Simulation summary

At the r²SCAN+rVV10 level, FrCuUSe<sub>3</sub> [Cmcm, No. 63] shows a calculated density of 7.10 g/cc and a ΔE<sub>f</sub> with SOC of -1.319 eV/atom.
According to r²SCAN+rVV10, melt-quenched amorphous germanium-silicon-arsenic-tellurium (30 at.% Ge, 29 at.% Si, 10 at.% As and 31 at.% Te) (remark: a learned potential made the glass) has a mass density (ρ) of 4.676 g/cc, a Young's modulus of 45.575 GPa, an average number of nearest neighbors per atom of 3.280, a mean nearest-neighbour bond distance of 2.517 Å and an E<sub>form</sub> of 0.099 eV/atom.
At the r2SCAN level, Zr<sub>4</sub>TiMoN<sub>6</sub> [P3m1, No. 156] shows a calculated density of 7.266 g/cc, an average nearest-neighbor distance of 2.227 Å, an a of 3.188 Å, a c-axis lattice parameter of 15.39 Å and a ⟨d<sub>NN</sub>⟩ (Mo site, 6-fold coordination) of 2.209 Å.
According to r²SCAN+rVV10, TlTaF<sub>8</sub> [P-1, No. 2] has a calculated density of 5.62 g/cc, an energy relative to the most stable decomposition products of 38 meV/atom and an E<sub>coh</sub> per atom of 4.66 eV/atom.
According to r2SCAN, V6SnGe [Pm-3] has a calculated density of 7.287 g/cc, an average nearest-neighbor distance of 2.404 Å, an a of 4.838 Å, an average nearest-neighbor distance around Sn (CN = 12) of 2.731 Å and an average nearest-neighbor distance around Ge (CN = 12) of 2.679 Å.
At the r²SCAN+U level, Ga<sub>3</sub>MoO<sub>6</sub> [Cm, No. 8] shows a calculated density of 5.92 g/cc and an energy relative to the most stable decomposition products of 10 meV/atom.
According to r²SCAN+U, Ag<sub>3</sub>Ni<sub>2</sub>O<sub>4</sub> [P6<sub>3</sub>/mmc, No. 194] has a calculated density of 7.95 g/cc.
According to PBEsol, Sc<sub>2</sub>S<sub>2</sub>Te [P-3m1, No. 164] has a calculated density of 4.224 g/cc, an average nearest-neighbor distance of 2.638 Å, an a of 4.186 Å, a c-axis lattice parameter of 7.295 Å and a ⟨d<sub>NN</sub>⟩ (Sc site, 4-fold coordination) of 2.550 Å.